Calculated properties

MoCo2Ru (space group P4/mmm) by DFT (r2SCAN) → log moment slope with log volume 3.80, hydrostatic bulk modulus 218 GPa
Sc4PN2 (space group Cmcm) by DFT (r2SCAN) → log moment slope with log volume -0.12, hydrostatic bulk modulus 143 GPa
TbMnGe (space group Pnma, No. 62) by DFT (r2SCAN) (remark: 4f moments left out) → log moment slope with log volume 0.51, hydrostatic bulk modulus 81.6 GPa
Ir$_{2}$VSi (space group P4/mmm, No. 123) by DFT (r2SCAN) → log moment slope with log volume 2.63, hydrostatic bulk modulus 256 GPa
Mn(H$_{2}$PO$_{4}$)$_{2}$·2H$_{2}$O (space group P2$_{1}$/c, No. 14) by r2SCAN+U+rVV10 → log moment slope with log volume 0.01, hydrostatic bulk modulus 42.5 GPa
VWCr$_{2}$ (space group P4/mmm, No. 123) by DFT (r2SCAN) → log moment slope with log volume 5.76, hydrostatic bulk modulus 196 GPa
NiRh5Zn4 (space group P4/mmm) by DFT (r2SCAN) → log moment slope with log volume 1.01, hydrostatic bulk modulus 199 GPa
Hf$_{2}$Co$_{7}$ (space group Fmmm, No. 69) by DFT (r2SCAN) → log moment slope with log volume 0.98
Sc$_{6}$Sn$_{2}$B (space group Fm$\bar{3}$m, No. 225) by DFT (r2SCAN) → log moment slope with log volume 1.02, hydrostatic bulk modulus 74.1 GPa
La9ScSn2 (space group P4/mmm) by DFT (r2SCAN) → log moment slope with log volume 6.43, hydrostatic bulk modulus 35.0 GPa
Ba$_{2}$Sr$_{3}$Au$_{2}$ (space group C2/m, No. 12) by DFT (r2SCAN) → log moment slope with log volume -0.57
Ti$_{3}$Co$_{2}$Au (space group P4/mmm, No. 123) by DFT (r2SCAN) → log moment slope with log volume 1.67, hydrostatic bulk modulus 153 GPa